{"compound": "WSTe", "system": "neutral Te monovacancy (VTe) in a sheet, 48-atom supercell", "method": "HSE06", "height between the outermost atoms [Å]": 3.600, "mean outward shift of the defect site's first shell of neighbours [Å]": -0.072, "largest shift of a host atom [Å]": 0.200}